{"compound": "monoclinic Ag1 Pd2 Sn6", "space_group": "C2/m, monoclinic", "method": "SevenNet-l3i5 (machine-learned potential)", "unit cell volume (18 atoms) [Å³]": 423.4}
{"compound": "tetragonal F4 O2 Rb2 Te1", "space_group": "I4/m, tetragonal", "method": "SevenNet-0 (machine-learned potential)", "unit cell volume [Å³]": 377.2, "number of formula units Z": 2, "volume per atom [Å³]": 20.95}
{"compound": "orthorhombic Ce2 Cu1 Mg4 Pt1", "space_group": "Amm2, orthorhombic", "method": "PET-OMat-S (machine-learned potential)", "volume of the conventional unit cell (Z = 2) [Å³]": 361.2}
{"compound": "monoclinic Ca1 Cl2 S1 Sr1", "space_group": "P2/m, monoclinic", "method": "vdW-DF-C09", "conventional cell volume (10 atoms) [Å³]": 266.8, "volume per atom [Å³]": 26.68}
{"compound": "rhombohedral Au3 Pd5 Th6", "space_group": "R3, rhombohedral", "method": "r2SCAN meta-GGA", "volume of the conventional unit cell (hexagonal axes) [Å³]": 984.1, "number of formula units Z": 3, "volume per atom [Å³]": 23.43}
{"compound": "hexagonal Cu1 In5 La3", "space_group": "P-62m, hexagonal", "method": "GGA-PBEsol", "unit-cell volume [Å³]": 233.3, "number of formula units Z": 1}
{"compound": "triclinic BeHAsO4·H2O", "space_group": "P1, triclinic", "method": "r2SCAN+rVV10", "unit cell volume (Z = 1) [Å³]": 97.50, "volume per atom [Å³]": 9.750}
{"compound": "tetragonal CaF2 (calcium fluoride)", "space_group": "P4_2/mnm, tetragonal", "method": "GGA-PBE", "volume of the unit cell (6 atoms) [Å³]": 98.53, "volume per atom [Å³]": 16.42}
{"compound": "rhombohedral Mg1 N3 O6 Rb1", "space_group": "R3, rhombohedral", "method": "r2SCAN meta-GGA", "cell volume (hexagonal axes, 33 atoms) [Å³]": 415.2}
{"compound": "tetragonal Al1 Mg1 Ni2", "space_group": "P4/mmm, tetragonal", "method": "DFT-LDA", "volume of the unit cell (Z = 1) [Å³]": 49.20}
{"compound": "tetragonal Co4 Ti3 V1", "space_group": "P4/mmm, tetragonal", "method": "MACE-MPA-0 (machine-learned potential)", "volume of the conventional unit cell (Z = 1) [Å³]": 103.7}
{"compound": "orthorhombic Au1 Pt1 Rh1 Zr1", "space_group": "Pmmm, orthorhombic", "method": "HSE06 hybrid DFT", "volume of the conventional unit cell (4 atoms) [Å³]": 64.92}
{"compound": "LuTiNO2", "space_group": "Imma", "method": "r2SCAN meta-GGA", "unit-cell volume [Å³]": 224.5, "number of formula units Z": 4}
{"compound": "triclinic As16 Co1 Sb16 Sn16 Zn15", "space_group": "P1, triclinic", "method": "r2SCAN+rVV10", "volume of the conventional unit cell (Z = 1) [Å³]": 1778}
{"compound": "monoclinic ordered ScAl0.75Ga0.25", "space_group": "Cm, monoclinic", "method": "GGA-PBEsol", "volume of the unit cell (16 atoms) [Å³]": 311.5}
{"compound": "rhombohedral In3 La1 Mg1 Sr3", "space_group": "R3m, rhombohedral", "method": "GGA-PBEsol", "cell volume V (hexagonal axes, Z = 3) [Å³]": 761.2}
{"compound": "BaBiO3", "space_group": "R3", "method": "r2SCAN meta-GGA", "volume of the conventional unit cell (hexagonal axes) [Å³]": 545.2, "number of formula units Z": 6, "volume per atom [Å³]": 18.17}
{"compound": "Sr4AlGa5", "space_group": "Amm2", "method": "SG4", "cell volume [Å³]": 549.8, "number of formula units Z": 2}
{"compound": "AuHf8Zr7O32", "space_group": "P1", "method": "r2SCAN meta-GGA", "cell volume [Å³]": 541.4, "number of formula units Z": 1, "volume per atom [Å³]": 11.28}
{"compound": "rhombohedral ordered OsGe0.25Si0.75", "space_group": "R3, rhombohedral", "method": "r2SCAN meta-GGA", "cell volume (hexagonal axes, 24 atoms) [Å³]": 331.0}
{"compound": "rhombohedral Li5 Na1 Se6", "space_group": "R32, rhombohedral", "method": "SevenNet-0 (machine-learned potential)", "unit-cell volume (hexagonal axes, 36 atoms) [Å³]": 741.6, "volume per atom [Å³]": 20.60}
{"compound": "cubic Al1 Cu1", "space_group": "Pm-3m, cubic", "method": "r2SCAN meta-GGA", "volume of the conventional unit cell [Å³]": 25.84, "number of atoms in the cell": 2}
{"compound": "hexagonal P1 Rb1 Zn1", "space_group": "P6_3/mmc, hexagonal", "method": "r2SCAN meta-GGA", "conventional cell volume (Z = 2) [Å³]": 156.7}
{"compound": "rhombohedral Cd1 Se1 Te4 Zn4", "space_group": "R3m, rhombohedral", "method": "HSE06 hybrid DFT", "unit cell volume (hexagonal axes) [Å³]": 870.3, "number of atoms in the cell": 30}
{"compound": "hexagonal Al1 C2 Sb1 Zr4", "space_group": "P-6m2, hexagonal", "method": "MACE-MPA-0 (machine-learned potential)", "unit-cell volume [Å³]": 140.4, "number of atoms in the cell": 8, "volume per atom [Å³]": 17.55}
{"compound": "rhombohedral As4 B1 Ga3", "space_group": "R3m, rhombohedral", "method": "GGA-PBE", "volume of the conventional unit cell (hexagonal axes, 24 atoms) [Å³]": 510.5, "volume per atom [Å³]": 21.27}
{"compound": "tetragonal F6 Rb2 Sr1 Zn1", "space_group": "P4/mmm, tetragonal", "method": "PET-MAD-S 1.6 (machine-learned potential)", "unit cell volume (10 atoms) [Å³]": 176.5}
{"compound": "rhombohedral ordered Sn0.6Si0.4", "space_group": "R-3m, rhombohedral", "method": "optPBE-vdW", "unit cell volume (hexagonal axes, 30 atoms) [Å³]": 897.8, "volume per atom [Å³]": 29.93}
{"compound": "cubic Au1 Hf1 Zn2", "space_group": "F-43m, cubic", "method": "r2SCAN meta-GGA", "unit cell volume [Å³]": 266.1, "number of atoms in the cell": 16}
{"compound": "hexagonal Al1 B1 Cr2", "space_group": "P6_3/mmc, hexagonal", "method": "GGA-PBEsol", "cell volume V [Å³]": 89.10, "number of formula units Z": 2}
{"compound": "triclinic Ge1 N8 Si3 Zn4", "space_group": "P1, triclinic", "method": "r2SCAN meta-GGA", "volume of the unit cell (16 atoms) [Å³]": 168.9}
{"compound": "trigonal Ag2 At6 Au1 Li3", "space_group": "P31m, trigonal", "method": "HSE06 hybrid DFT", "unit-cell volume (12 atoms) [Å³]": 450.1}